With r2SCAN+D3(BJ)-ATM, we obtain for rhombohedral Cu2Pd3 (#166) a unit cell volume (hexagonal axes, Z = 3) of 203.6 Å³.

Calculations on KLiSi2O5 (P21) with r²SCAN yield a unit cell volume of 235.3 Å³ and a number of formula units Z of 2.

Calculations on rhombohedral Rh8NiLa3 (#166) with r²SCAN yield a unit cell volume (hexagonal axes) of 639.4 Å³ and a number of formula units Z of 3.

Calculations on monoclinic ZrAl2BaO6 (#11) with PET-MAD-S 1.6 (machine-learned potential) yield a cell volume of 277.9 Å³ and a number of atoms in the cell of 20.

Calculations on La6NiPt2 (P21/c) with r²SCAN yield a unit cell volume (Z = 2) of 550.4 Å³.

With r²SCAN, we obtain for tetragonal NbTaGeSi3 (#99) a volume of the conventional unit cell of 89.82 Å³ and a number of formula units Z of 1.

Calculations on orthorhombic Ag2O3 (silver(III) oxide) (#43) with r2SCAN+rVV10 yield a cell volume (Z = 8) of 489.6 Å³.

Calculations on Ag2Te3 (R-3m) with r2SCAN+rVV10 yield a volume of the conventional unit cell (hexagonal axes, 15 atoms) of 381.0 Å³.

Calculations on R-Nb2O5 (C2/m) with PET-OMat-S (machine-learned potential) yield a unit cell volume (14 atoms) of 205.7 Å³.

With r²SCAN, we obtain for orthorhombic WHf3N6 (#36) a cell volume V (40 atoms) of 488.4 Å³.

Calculations on tetragonal AuPd3Fe2 (#123) with SevenNet-l3i5 (machine-learned potential) yield a cell volume (Z = 1) of 89.86 Å³.

With PBE+D3(BJ), we obtain for B1 strontium selenide a unit-cell volume of 241.5 Å³ and a number of formula units Z of 4.

With HSEsol, we obtain for monoclinic ordered MgSnSb1.875P0.125 (#5) a volume of the conventional unit cell of 2115 Å³ and a number of atoms in the cell of 64.

With PET-MAD-S 1.6 (machine-learned potential), we obtain for orthorhombic SnAuSr (#63) (remark: doubtful: it relaxed to a cell whose proportions differ from the given one's by over 8%) a unit cell volume of 342.2 Å³, a number of atoms in the cell of 12 and a volume per atom of 28.52 Å³.

Calculations on triclinic PuH2Cl8 (#2) with r2SCAN+rVV10 yield a unit cell volume (11 atoms) of 272.2 Å³.

Calculations on MoO (P-1) with r²SCAN yield a cell volume of 964.8 Å³, a number of atoms in the cell of 80 and a volume per atom of 12.06 Å³.